| Compound | Symmetry | Theory | Result |
|---|---|---|---|
| rhombohedral Bi<sub>5</sub>Al<sub>3</sub>Br<sub>12</sub> | R-3c | r²SCAN+rVV10 | energy above the ground-state hull 14 meV/atom; cohesive energy per atom 2.99 eV atom⁻¹; theoretical density 5.17 g/cm3; formation energy E<sub>f</sub> calculated with spin–orbit coupling (SOC) -0.906 eV atom⁻¹ |
| YFeCoGe2 | I-4m2 | r2SCAN | energy above the ground-state hull 45 meV/atom; cohesive energy per atom 4.73 eV atom⁻¹; theoretical density 7.06 g/cm3 |
| orthorhombic SrSnS<sub>2</sub> | Pmc2<sub>1</sub> | r²SCAN+rVV10 | energy above the ground-state hull 18 meV/atom; cohesive energy per atom 4.38 eV atom⁻¹; theoretical density 4.47 g/cm3; formation energy E<sub>f</sub> calculated with spin–orbit coupling (SOC) -1.490 eV atom⁻¹ |
| trigonal K<sub>3</sub>GdNb<sub>2</sub>O<sub>8</sub> | P-3m1 | r2SCAN | energy above the ground-state hull 31 meV/atom; cohesive energy per atom 5.82 eV atom⁻¹; theoretical density 3.92 g/cm3 |